| Compound | Space group | System | Method | Remark | Result |
|---|---|---|---|---|---|
| Ba5SnTe6 | C2/m | N on Te's site, site 4i at 0.26 0 0.74 | HSE06 hybrid DFT | - | trap level Et − Ev (3+/2+) 0.47 eV; trap depth Ec − Et (3+/2+) 1.83 eV; trap level Et − Ev (2+/+) 0.49 eV; trap depth Ec − Et (2+/+) 1.81 eV; trap level Et − Ev (+/−) 0.70 eV; trap depth Ec − Et (+/−) 1.60 eV |
| LaPS4 | I41/acd | interstitial H | HSE06 hybrid DFT | further charges may be stable | trap level Et − Ev (+/−) 2.43 eV; trap depth Ec − Et (+/−) 1.11 eV |
| stannite Cu2ZnSiTe4 | I-42m | Te vacancy | DD-RSH-CAM | - | trap level Et − Ev (0/−) 0.84 eV; trap depth Ec − Et (0/−) 0.54 eV; trap level Et − Ev (−/2−) 1.18 eV; trap depth Ec − Et (−/2−) 0.19 eV |
| tetragonal Al2 Bi1 Sb1 | I-42d | vacant Bi site (Va(Bi)) | HSE06 hybrid DFT | - | trap level Et − Ev (2−/3−) 0.79 eV; trap depth Ec − Et (2−/3−) 0.47 eV |
| rhombohedral Al3 As5 Ba3 | R-3c | substitutional C on the As site (C(As)), site 36f at 0.06 0.2 0.31 | r2SCAN+rVV10 with HSE06 band edges | further charges may be stable | trap level Et − Ev (0/−) 0.33 eV; trap depth Ec − Et (0/−) 1.62 eV |
| skutterudite IrP3 | Im-3 | substitutional Ge on the P site (Ge(P)) | r2SCAN with HSE06 band edges | - | trap level Et − Ev (0/−) 0.01 eV; trap depth Ec − Et (0/−) 0.71 eV |
| a-SiNO (atomic ratio Si:N:O = 36.4:18.2:45.5) | - | Ni at an interstitial site (Ni(i)), mean over sites | r2SCAN meta-GGA | the same calculation in HSE06 failed its lab check in oxides; a learned potential made the glass | trap level Et − Ev (2+/+) 0.12 eV; trap level Et − Ev (+/0) 1.99 eV |
| 4H-SiC | - | pair made of a C antisite on the Si site and interstitial C (C(Si)–C(i)) | r2SCAN meta-GGA | - | trap level Et − Ev (2+/+) 0.77 eV; trap level Et − Ev (+/0) 1.23 eV; trap level Et − Ev (0/−) 2.31 eV |
| stibnite Sb2S3 | Pnma | interstitial Sb | HSE06 hybrid DFT | - | trap level Et − Ev (3+/+) 0.95 eV; trap depth Ec − Et (3+/+) 0.88 eV; trap level Et − Ev (+/−) 1.43 eV; trap depth Ec − Et (+/−) 0.41 eV |
| LiScO2 | I41/amd | Li on Sc's site | HSE06 hybrid DFT | further charges may be stable | trap level Et − Ev (2+/+) 0.96 eV; trap depth Ec − Et (2+/+) 4.80 eV; trap level Et − Ev (+/2−) 0.96 eV; trap depth Ec − Et (+/2−) 4.80 eV |
| tetragonal Ag1 As1 Ga2 Se2 | I-4m2 | substitutional O on the As site (O(As)) | r2SCAN+rVV10 with HSE06 band edges | - | trap level Et − Ev (+/−) 0.59 eV; trap depth Ec − Et (+/−) 0.33 eV |
| monoclinic Al2 P4 Sr3 | C2/c | interstitial Al (Al(i)) | r2SCAN with HSE06 band edges | - | trap level Et − Ev (0/−) 1.92 eV; trap depth Ec − Et (0/−) 0.06 eV |
| tetragonal Ag1 Ga1 Ge1 S4 | I-4 | substitutional Al on the Ge site (Al(Ge)) | HSE06 hybrid DFT | further charges may be stable | trap level Et − Ev (0/−) 0.40 eV; trap depth Ec − Et (0/−) 2.67 eV |
| triclinic Mo1 Nb2 O8 | P1 | interstitial Mo (Mo(i)) | r2SCAN with HSE06 band edges | further charges may be stable | trap level Et − Ev (6+/5+) 1.69 eV; trap depth Ec − Et (6+/5+) 1.60 eV; trap level Et − Ev (4+/3+) 2.83 eV |
| CdS | P63mc | S on Cd's site, site 2b at 1/3 2/3 0.17 | r2SCAN+rVV10 with HSE06 band edges | - | trap level Et − Ev (−/2−) 1.85 eV; trap depth Ec − Et (−/2−) 0.32 eV |
| hexagonal Hf1 O9 Si3 Sr1 | P-6c2 | substitutional Nb on the Hf site (Nb(Hf)) | r2SCAN with HSE06 band edges | - | trap level Et − Ev (0/−) 5.29 eV |